Calculated properties

r²SCAN gives a neutral mercury vacancy defect in ordered Cd0.5Hg0.5Se0.5Te0.5 (space group P3m1) (36-site supercell, all Δμ = 0 relative to the elemental phases) an E_f of 2.1 eV.